| Crystal | Space group | Functional | Density [g/cm³] | Cohesive energy [eV/atom] | States at Fermi level [per eV per atom] |
|---|---|---|---|---|---|
| EuCdSi | P63/mmc | r2SCAN | 6.60 | 3.10 | 0.31 |